Computed values

Formula  Space group  Theory  Sommerfeld coefficient γ in r2SCAN [mJ/(mol K²)]
BiPdLi2  F-43m  r²SCAN with the coupling to phonons  4.60